Computed values

Compound  Functional  Computed lowest direct bandgap [eV]
monoclinic Li3V2(PO4)3  HSE06  3.13